roubaultite (Cu2U3O8(CO3)2(OH)2·4H2O) was studied in r2SCAN+rVV10, where its elastic constant (C44) equals 44.2 GPa, its elastic constant (C55) equals 26.8 GPa, its elastic constant (C66) equals 24.4 GPa, its elastic constant (C14) equals 17.2 GPa, its elastic constant (C15) equals 5.2 GPa and its elastic constant (C16) equals 11.8 GPa. Within r2SCAN+rVV10, Mn substituting for Cu (Mn_Cu) in černýite (Cu2CdSnS4) (1 in 8) is found to have a substitution energy of -0.32 eV. Within PBEsol, HfW2NbSi4 (Pmm2) is found to have a lowest optical phonon at the zone centre (negative if imaginary) of 41.52 cm⁻¹. SmNiSi3 (Cmmm) was studied in r2SCAN, where its bulk modulus equals 125 GPa. Within r2SCAN, Eu2SiN3 (Cmce) is found to have a states at the Fermi level per eV per atom of its element (Eu 5d) of 0.077, a states at the Fermi level per eV per atom of its element (Eu 4f) of 2.48, a states at the Fermi level per eV per atom of its element (Si 3p) of 0.010 and a states at the Fermi level per eV per atom of its element (N 2p) of 0.13. Within r2SCAN+rVV10, Mn3PtS8 (R-3m) (at 300 K) is found to have a cubic forces at classical thermal displacements percent of harmonic of 17, a four phonon percent of heat carrying phonons scattering of 6 and a tunnelling percent of conductivity of 1. H at an interstitial site (H_i) in SnPO3F (P2_1/c) was studied in HSE06, where its transition level above valence band (+1/-1) equals 2.17 eV and its transition level below conduction band (+1/-1) equals 2.29 eV. YAgSe2 (P-3m1) was studied in PET-OMat-S+D3(BJ) (machine-learned potential), where its shear modulus (Hill average) equals 21.19 GPa, its Young's modulus (Hill average) equals 57.51 GPa, its elastic constant C11 equals 106.0 GPa, its elastic constant C12 equals 50.20 GPa, its elastic constant C13 equals 44.90 GPa and its elastic constant C33 equals 111.7 GPa. Within HSE06, Sc2ZnO4 (R3m) is found to have a calculated band gap of 4.50 eV. He at an interstitial site (He_i) in CaNi9Rh3Ge2As5 (Pm) was studied in r2SCAN, where its change of the cell's net moment with one He atom added equals 0.00 μB. Within r2SCAN+rVV10, C22H32CoN2O10 (P1) is found to have a magnetic moment of 0.04 μB/atom. Al substituting for Hf (Al_Hf) in Ba2HfSe2S2 (I4/mmm) was studied in r2SCAN+rVV10 with HSE06 band edges (remark: further charges may be stable), where its zero phonon line (electron capture at charge 0) equals 0.99 eV, its relaxation energy (electron capture at charge 0) equals 0.56 eV, its mean phonon energy (electron capture at charge 0) equals 23 meV, its lower bound on the Huang Rhys factor (electron capture at charge 0) equals 24.4, its classical barrier to nonradiative capture (electron capture at charge 0) equals 0.08 eV and its emission peak if radiative (electron capture at charge 0) equals 0.43 eV. TlGeClF6 (P1) was studied in r2SCAN shifted to the HSE06 gap, where its onset of direct absorption at 1 per μm equals 2.97 eV, its calculated onset above band gap equals 0.21 eV, its onset of direct absorption at 10 per μm equals 3.89 eV, its direct absorption at 589 nm equals 0.00 per μm and its efficiency of an ideal solar cell 0.5 μm thick by direct absorption equals 5.1 %. Within r2SCAN, ZrNiZn5 (P4/mmm) is found to have a field gradient Vzz (Zr) of -2.11 ×10²¹ V/m², a field gradient's asymmetry (Zr) of 0.00, a quadrupole coupling size (Zr) of 8.98 MHz, a highest NQR line (Zr) of 2.69 MHz, a field gradient Vzz (Ni) of -0.68 ×10²¹ V/m² and a field gradient's asymmetry (Ni) of 0.00. TlCaAsI6 (P312) was studied in r2SCAN+rVV10, where its energy above hull equals 53 meV/atom, its cohesive energy equals 2.63 eV/atom, its density equals 4.80 g/cm³ and its formation energy with spin-orbit coupling equals -0.787 eV/atom. Within r2SCAN, weberite-type Dy3TaO7 (C222_1) is found to have a formation energy of -3.75 eV/atom. CeMgCu4 (F-43m) was studied in r2SCAN, where its volume equals 15.8 Å³/atom. Sc4Bi3Se (P-6m2) was studied in r2SCAN+rVV10, where its formation energy equals -1.07 eV/atom. half-Heusler MnPtSn was studied in PBEsol, where its plasma energy (carriers by spin, majority) equals 5.0 eV, its states at Fermi level (carriers by spin, majority) equals 0.25 per eV per atom, its electron phonon coupling lambda (carriers by spin, majority) equals 0.25, its transport electron phonon coupling (carriers by spin, majority) equals 0.24, its plasma energy (carriers by spin, minority) equals 2.2 eV and its states at Fermi level (carriers by spin, minority) equals 0.38 per eV per atom. LuCrO3 (Pnma) was studied in r2SCAN+U, where its mean on site force constant (Lu) equals 236 N/m, its mean on site force constant (Cr) equals 381 N/m and its mean on site force constant (O) equals 217 N/m. Within r2SCAN, fluorite-type NiSi2 is found to have a bulk modulus of 163 GPa. Zn2ZrO4 (Pbam) was studied in PET-MAD-S 1.6 (machine-learned potential), where its shear modulus (Hill average) equals 62.01 GPa, its Young's modulus (Hill average) equals 165.7 GPa, its Poisson's ratio (Hill average) equals 0.336, its longitudinal speed of sound in a polycrystal equals 6.600 km/s, its transverse speed of sound in a polycrystal equals 3.283 km/s and its elastic Debye temperature equals 481.9 K. Sn2STe (Amm2) was studied in r2SCAN+rVV10, where its volume equals 28.0 Å³/atom. KLiPuCl6 (P-31c) was studied in HSE06, where its calculated least direct gap equals 2.98 eV. YbRh2SiP (I4mm) was studied in r2SCAN, where its states at Fermi level with spin-orbit coupling equals 1.04 per eV per atom. Holes in CaTaNbO6 (P-31c) was studied in HSE06 with spin–orbit coupling, where its Seebeck coefficient at 300 K (doping 1e+18 per cm³) equals 759 μV/K, its Seebeck coefficient at 300 K (doping 1e+19 per cm³) equals 561 μV/K, its Seebeck coefficient at 300 K (doping 1e+20 per cm³) equals 363 μV/K and its Seebeck coefficient at 300 K (doping 1e+21 per cm³) equals 171 μV/K. Sb3Se4 (C2/m) was studied in r2SCAN+rVV10, where its elastic constant (C46) equals 1.0 GPa. Ti4N5 (I4/m) was studied in r2SCAN, where its formation energy equals -1.73 eV/atom. Within r2SCAN, Sc3Au4Zn2In2 (P-3m1) is found to have an interband ε2 (0.5 eV) of 72, an interband ε2 (0.75 eV) of 47, an interband ε2 (1 eV) of 40, an interband ε2 (1.25 eV) of 33, an interband ε2 (1.5 eV) of 26 and an interband ε2 (2 eV) of 14. Within HSE06, Cs2MoO2S2 (P2_1/c) is found to have a calculated least direct gap of 3.36 eV and a calculated band gap with spin-orbit coupling of 3.34 eV. Within r2SCAN+U+rVV10, CrO(AsO4) (P21/c) is found to have an elastic constant (C44) of 50.7 GPa, an elastic constant (C55) of 50.6 GPa, an elastic constant (C66) of 46.1 GPa, an elastic constant (C15) of -14.8 GPa, an elastic constant (C25) of -1.4 GPa and an elastic constant (C35) of 8.1 GPa. Within r2SCAN+U, MnSb3(PO4)6 (P1) is found to have a field gradient Vzz (Mn) of -9.87 ×10²¹ V/m², a field gradient's asymmetry (Mn) of 0.12, a quadrupole coupling size (Mn) of 78.7 MHz and a highest NQR line (Mn) of 23.6 MHz.